Simulation summary

| compound | symmetry | method | result |
|---|---|---|---|
| C17H18Br2N2O | No. 15 | r²SCAN+rVV10 shifted to the HSE06 gap | n (λ = 589 nm, E at 64° to a) 1.64; refractive index along the b axis at 589 nm 1.99; refractive index at 589 nm at 25° to the c axis 2.38 |
| CaMg2NpO6 | No. 146 | r²SCAN shifted to the HSE06 gap | n(E ⊥ c) at 589 nm 2.00; refractive index along the c axis at 589 nm 1.98 |
| Rb3AuS2 | No. 167 | r²SCAN+rVV10 shifted to the HSE06 gap | n(E ⊥ c) at 589 nm 1.86; refractive index along the c axis at 589 nm 2.19 |
| C13H13NOSe | P-1 | r²SCAN+rVV10 shifted to the HSE06 gap | n (λ = 589 nm, E at 6° to a) 1.79; n (λ = 589 nm, E at 28° to b) 1.97; refractive index at 589 nm at 46° to the c axis 2.23 |